Simulation summary

La2Mg4CoPd (Amm2); r2SCAN; Curie point: 197 K; magnetic transition temperature from mean-field theory (MFT): 277 K; Curie–Weiss temperature: 277 K; magnon bandwidth: 178 meV